Calculated properties

Crystal, Symmetry, Case, Method, Remark, Maximum PF/τ at room temperature [×10¹⁰ W/(m K² s)], Maximum PF/τ at 600 K [×10¹⁰ W/(m K² s)], Maximum PF/τ at 900 K [×10¹⁰ W/(m K² s)]
D022 NbAl3, I4/mmm, holes, r2SCAN + spin-orbit coupling, "The undoped crystal's own electrons and holes change the coefficient by 10 μV/K or more up to 10²¹ per cm³ at 300 K, up to 10²¹ at 600 K and up to 10²¹ at 900 K, and the second set's often at heavier doping and lower temperature too. Those values hang on the overlap, and on giving electrons and holes the same relaxation time. HSE06 gives these bands no gap", 7.1, 13, 20
C2NiSr, Amm2, holes, r2SCAN + spin-orbit coupling, "The undoped crystal's own electrons and holes change the coefficient by 10 μV/K or more up to 10¹⁹ per cm³ at 300 K, up to 10²⁰ at 600 K and up to 10²¹ at 900 K, and the second set's often at heavier doping and lower temperature too. Those values, of which some even have their sign reversed, hang on the gap, and on giving electrons and holes the same relaxation time. r2SCAN usually makes a gap too narrow. HSE06 gives these bands a gap of 0.51 eV", 8.3, 26, 39